| Compound | Space group | System | Theory | Remark | Result |
|---|---|---|---|---|---|
| cubic AgI (silver iodide) | F4̄3m, no. 216 | - | r²SCAN+rVV10 and r²SCAN | - | elastic constant (C11) 35.0 GPa; elastic constant (C12) 31.0 GPa; elastic constant (C44) 6.4 GPa |
| tetragonal SrCuSeF(100) | P4/nmm, no. 129 | outermost layer SrCuSeF, subsurface SrCuSeF, from the bulk band edges | r2SCAN | - | surface electron affinity 1.79 eV |
| C12H16NiS8 | P1 | - | r²SCAN+rVV10 | - | nearest neighbours (C–H) 1.09 Å; nearest neighbours (C–C) 1.39 Å; nearest neighbours (C–S) 1.71 Å; nearest neighbours (Ni–S) 2.12 Å |
| Y2Ir3Si | R-3m | 193Ir Mössbauer spectrum | r2SCAN | - | isomer shift against Ir metal (Ir) 0.58 mm/s |
| rhombohedral YZrAs₂ | R3̄m, no. 166 | - | r2SCAN | - | states at the Fermi level 0.44 per eV per atom |
| BaGeAs2O8 | C2/m | - | HSE06 | - | lowest optical phonon at the zone centre (negative if imaginary) 54.66 cm⁻¹ |
| Al2Se3 | Cc | electrons | r²SCAN + spin-orbit coupling | - | highest power factor over relaxation time (with a coefficient of at least 100 microvolt per K, 300 K) 16 ×10¹⁰ W/(m K² s) |
| orthorhombic Cd₃MnS₃Se | Amm2, no. 38 | (001)-plane biaxial strain: +1% | PBEsol+DMFT | - | largest lasting moment of a d shell in the paramagnet 4.791 μB; largest instantaneous moment of a d shell 4.813 μB |
| WO2 | P63/mmc | - | r²SCAN+rVV10 | - | bulk modulus 120 GPa |
| monoclinic La₆NiPt₂ | P2₁/c, no. 14 | - | r2SCAN | - | states at the Fermi level per eV per atom of its element (La 5d) 1.02; states at the Fermi level per eV per atom of its element (La 4f) 0.097; states at the Fermi level per eV per atom of its element (Ni 3d) 0.23; states at the Fermi level per eV per atom of its element (Pt 5d) 0.10 |
| AgCu2Cl6 | P-1 | - | r²SCAN+U+rVV10 | - | energy above hull 20 meV/atom; density 3.72 g/cm³ |
| Nb3Rh3Pd2 | Pmmm | - | r2SCAN | - | absorption of a small sphere in water (400 to 700 nm) 9.7 μm²/μm³; absorption of a small sphere in water (700 to 1350 nm) 2.9 μm²/μm³ |
| orthorhombic W₃ReSe₈ | Pmm2, no. 25 | - | LDA | doubtful: the average over energy may be far from the value at the Fermi level itself, and can even change the other way | density of states within about 0.4 eV of the Fermi level 0.221 states/eV per atom |
| YMgZn | P-62m | - | r2SCAN | - | plasma energy (a) 2.6 eV; plasma energy (c) 4.8 eV |
| monoclinic BiIn₃S₆ | P2₁/m, no. 11 | electrons as charge carriers | r²SCAN + spin-orbit coupling | - | Seebeck coefficient at 600 K (doping 1e+18 per cm³) -623 μV/K; Seebeck coefficient at 600 K (doping 1e+19 per cm³) -425 μV/K; Seebeck coefficient at 600 K (doping 1e+20 per cm³) -228 μV/K; Seebeck coefficient at 600 K (doping 1e+21 per cm³) -63 μV/K |
| cubic Hf₄Ir₇Si₆ | Im3̄m, no. 229 | - | r2SCAN | - | colour CIELAB (L*) 76; colour CIELAB (a*) -3; colour CIELAB (b*) -2; colour CIELAB (C*) 4 |